Computed values

When cubic perovskite CsCdF3 (Pm-3m) is calculated with DFT-r2SCAN, the volume of the conventional unit cell is 89.48 Å³, the number of formula units Z is 1 and the volume per atom is 17.90 Å³.
When Ti₄Cr (I4/m) is calculated with HSE03, the volume of the conventional unit cell (10 atoms) is 160.6 Å³ and the volume per atom is 16.06 Å³.
When Ba₄CaCu₂Cr₄F₂₈ (C2) is calculated with r2SCAN+U, the volume of the conventional unit cell (Z = 2) is 1075 Å³.
We ran DFT-HSE06 on CaZnGa (P6₃/mmc) and found that its volume of the conventional unit cell (Z = 2) is 130.6 Å³ and its volume per atom is 21.77 Å³.
When NiAgZn₂ (R3̄m) is calculated with DFT-r2SCAN, the volume of the conventional unit cell (hexagonal axes) is 166.0 Å³ and the number of formula units Z is 3.
We ran DFT-r2SCAN on Zn₃BeSe₄ (I4̄2m) and found that its volume of the conventional unit cell (Z = 2) is 339.4 Å³.
We ran MACE-MPA-0 (machine-learned potential) on CoRh₂In (Fm3̄m) and found that its volume of the conventional unit cell is 240.9 Å³ and its number of atoms in the cell is 16.
We ran DFT-HSE06 on CsAgSe (Cmcm) and found that its volume of the conventional unit cell is 496.8 Å³ and its number of formula units Z is 4.